Computed values

| Crystal | Method | Remark | Optical refractive index | Birefringence |
|---|---|---|---|---|
| ordered scheelite-type Bi₃FeMo₂O₁₂ | PBE+D3 | D3 may have made this false; of the electrons alone, at long wavelengths | 2.52 | 0.177 |